First-principles data

When NdYS3 (space group Pnma, no. 62) is calculated with r²SCAN (remark: 4f levels left out), the ΔE_hull is 1 meV/atom and the ρ_calc is 4.80 g/cc.
We ran LAK on Mo6GaSb (space group Pm-3, no. 200) and found that its calculated band gap is 0.00 eV.
We ran r2SCAN + spin-orbit coupling on MgMn2(PO4)2F2 (space group P1, no. 1) and found that its magnetocrystalline anisotropy energy per unit volume is 0.45 MJ/m³, its magnetocrystalline anisotropy (MCA) is 0.25 meV per magnetic atom, its anisotropy field is 2.1 T, its magnetic hardness parameter κ is 1.43, its theoretical limit of the magnetic energy product (BH)_max is 55 kJ/m³ and its spin part of the magnetisation is 0.53 T.
When calcium selenate (CaSeO4) (space group Cmce, no. 64) is calculated with r²SCAN, the average on-site force constant of Ca is 114 N/m, the average on-site force constant of Se is 974 N/m and the average on-site force constant of O is 269 N/m.
When a neutral Ga monovacancy in KGaTe2 (space group I4/mcm, no. 140) is calculated with r2SCAN+rVV10, the change in total supercell magnetisation on introducing a vacancy is 1 Bohr magnetons.
We ran GGA-PBEsol on ZrVSn (space group P4/nmm, no. 129) (same cell size and shape as ZrTiSn) and found that its phonon resistivity ρ_ph perpendicular to c at T = 300 K is 56.12 uOhm cm, its phonon-induced electrical resistivity in the c direction at 300 K is 110.0 uOhm cm, its electron-phonon coupling parameter is 0.471 and its electronic mean free path at T = 300 K is 3.338 nm.
We ran r²SCAN on Nb3Si2 (space group P4/mbm, no. 127) (+1.6% isotropic strain within the (100) plane) and found that its c is 3.559 Å, its ρ_calc is 6.872 g/cc, its average nearest-neighbor distance is 2.548 Å, its shortest Nb–neighbor distance in the first coordination shell is 2.614 Å, its longest center-to-vertex distance in the Nb coordination polyhedron is 2.717 Å and its strain along the (100) plane normal is -1.066 %.
We ran r²SCAN on Ru2Si3 (space group Pbcn) and found that its band gap pressure coefficient is 1.0 meV/GPa, its calculated volume deformation potential of the band gap a_V is -0.22 eV, its calculated dE_g^dir/d ln V is -0.22 eV and its bulk modulus is 216 GPa.
We ran r²SCAN on Sc5NiZn4 (space group P4/mmm, no. 123) and found that its 3d orbital population per Sc atom (occupied states) is 2.1, its occupied Sc 3d band center relative to the Fermi level is -1.68 eV, its 3d orbital population per Ni atom (occupied states) is 8.9, its occupied Ni 3d band center relative to the Fermi level is -2.05 eV, its 3d orbital population per Zn atom (occupied states) is 9.9 and its occupied Zn 3d band center relative to the Fermi level is -7.26 eV.
When Sc2Mg3 (space group P4/mmm, no. 123) is calculated with r²SCAN, the formation energy from the elements is -0.04 eV atom⁻¹.
When Hg incorporated on the Cu sublattice (4-fold site) in Cu3InO6 (space group C2/m, no. 12) (1-in-9 replacement) is calculated with PBEsol+DMFT, the maximum PM-phase persistent d-shell moment is 0.499 Bohr magnetons and the instantaneous d-shell moment (maximum over sites) is 1.023 Bohr magnetons.
We ran r²SCAN on the (010) surface of Ca2P2Se6 (space group P21/c) (ending in Se over Se and CaP, from the bulk band edges) and found that its E_vac − E_VBM is 6.18 eV.
We ran r2SCAN+rVV10 on amorphous Sb48Ge16Se20Te16 (remark: a learned potential made the glass) and found that its volumetric mass density is 5.659 g/cc, its Young's modulus E is 26.988 GPa, its average number of nearest neighbors per atom is 2.897, its average bond length is 2.744 Å and its ΔE_f is 0.012 eV atom⁻¹.
When free holes in Si2BAs (space group I-42d, no. 122) is calculated with HSE06 + spin-orbit coupling, the max. power factor/τ (Seebeck magnitude ≥ 100 μV/K, T = 300 K) is 10 ×10¹⁰ W/(m K² s) and the max. power factor/τ (Seebeck magnitude ≥ 100 μV/K, T = 600 K) is 40 ×10¹⁰ W/(m K² s).
When C2H8CdI2N4S2 (space group P21/c) is calculated with rVV10, the electron effective mass is 0.70 mₑ.
When CuAl3As2Se2 (space group P-4m2, no. 115) (evaluated at temperature T = 600 K) is calculated with r²SCAN, the wavenumber below which modes carry 50% of the heat in a polycrystal with 100 nm grains is 79 1/cm and the wavenumber below which modes carry 90% of the heat in a polycrystal with 100 nm grains is 140 1/cm.
When defect chalcopyrite zinc aluminum telluride (evaluated at temperature T = 600 K) is calculated with r2SCAN+rVV10, the lattice component of thermal conductivity (κ_l) is 2.9 W/mK, the isotopically pure lattice thermal conductivity is 3.0 W/mK, the κ_L at 100 nm grain size is 1.9 W/mK, the lattice thermal diffusivity is 2.2 mm²/s, the C_V is 1.34 MJ/(m³ K) and the heat-capacity-weighted anharmonic linewidth (% of frequency) is 1.9.
When Os(0001) on Ta2O5(110) (B-type pentoxide structure) is calculated with r2SCAN+rVV10 with HSE06 band edges, the n-SBH is 1.99 eV.
We ran r2SCAN+rVV10 on amorphous Sn66Zn27Hf7 oxide (remark: a learned potential made the glass) and found that its harmonic c_V at 500 K is 0.448 kJ/(kg K) and its harmonic c_V at 600 K is 0.462 kJ/(kg K).
When cesium hexafluorotantalate(V) (CsTaF6) (space group R-3m, no. 166) is calculated with DD-r2SCANH, the calculated band gap is 12.41 eV.
When double perovskite Ca2InOsO6 (evaluated at temperature T = 600 K) is calculated with r²SCAN, the a-axis lattice thermal conductivity is 2.8 W/mK, the lattice contribution to the b-axis thermal conductivity is 2.9 W/mK and the κ_L,c is 2.9 W/mK.
We ran r2SCAN+U on MnGaMoO6 (space group P42nm) (at 600 K) and found that its a-axis κ_ph within one 100 nm crystallite is 5.5 W/mK, its b-axis lattice thermal conductivity of a single 100 nm grain is 5.5 W/mK and its grain-interior phonon thermal conductivity parallel to c at 100 nm grain size is 5.9 W/mK.
When CaPd4Ga8 (space group I4/mmm, no. 139) is calculated with r²SCAN, the lightness in the CIE L*a*b* color space is 83, the redness (a*) is -1, the b* is 1 and the CIE 1976 a,b chroma is 2.
When Cr incorporated on the Sc sublattice in Lu3ScO6 (space group R-3, no. 148) (3a site at x = 0, y = 0, z = 0, growth conditions giving the lowest defect formation energy) is calculated with r2SCAN with HSE06 band edges (remark: Its formation energy is below zero at every Fermi level, so either the crystal takes up this defect in bulk, or a competing phase that would limit it isn't listed), the defect formation enthalpy with the Fermi energy at midgap is -0.22 eV.
We ran r2SCAN+rVV10 on K2IBr (space group Pmmn, no. 59) and found that its ΔE_hull is 8 meV/atom, its cohesive energy E_c is 3.02 eV atom⁻¹, its ρ_calc is 3.04 g/cc and its formation energy with SOC is -1.820 eV atom⁻¹.
We ran DD-RSH-CAM on a S monovacancy in Sr2Zn2O2SeS (space group P3m1, no. 156) (remark: further charges may be stable) and found that its trap level E_t − E_v (+2/0) is 2.26 eV, its trap depth E_c − E_t (+2/0) is 1.74 eV, its acceptor ionization energy (0/-1) is 3.51 eV and its trap depth E_c − E_t (0/-1) is 0.49 eV.
When Ti2VAl3 (space group Cmmm, no. 65) is calculated with r²SCAN, the stiffness coefficient c11 is 157 GPa, the stiffness coefficient c12 is 103 GPa, the stiffness coefficient c13 is 72.6 GPa, the stiffness coefficient c22 is 156 GPa, the stiffness coefficient c23 is 79.4 GPa and the stiffness coefficient c33 is 197 GPa.
We ran r²SCAN on Co5Ga (space group C2/m) and found that its maximum local moment m_max is 1.86 Bohr magnetons, its spontaneous magnetization is 1.46 T, its Fermi-level spin polarization magnitude is 58 % and its min(E_non-FM) − E_FM is 61 meV per magnetic atom.
We ran r2SCAN+rVV10 on ErCoO3 (space group Pnma) and found that its formation energy from the elements is -2.73 eV atom⁻¹.
When antisite Se on the B sublattice in YBO2Se (space group Cmc21, no. 36) is calculated with r2SCAN with HSE06 band edges, the ZPL energy for hole capture by the -3 charge state is 1.84 eV, the Franck-Condon shift d_FC for capture of a hole by a center of charge -3 is 0.84 eV, the avg. phonon energy (h⁺ capture at q = -3) is 16 meV, the lower bound on the Huang–Rhys factor S for hole capture in charge state -3 is 53.6, the classical barrier ΔE_b for non-radiative hole capture in the -3 charge state is 0.30 eV and the PL band maximum ħω_max for radiative capture of a VBM hole in charge state -3 is 1.00 eV.
When Ca3Ga2Cl8 (space group C2/m) is calculated with r2SCAN+rVV10, the average Bader volume of Ca is 13.0 Å^3, the average Bader volume of Ga is 25.8 Å^3 and the average Bader volume of Cl is 34.4 Å^3.
When Bi6FeNb3O18 (space group P1, no. 1) is calculated with r2SCAN+U and HSE06, the maximum thickness-shear electromechanical coupling coefficient k² is 37.2 %, the maximum e_31,f of a clamped film is 2.94 C m⁻² and the highest piezoelectric harvester figure of merit is 14.3 GPa.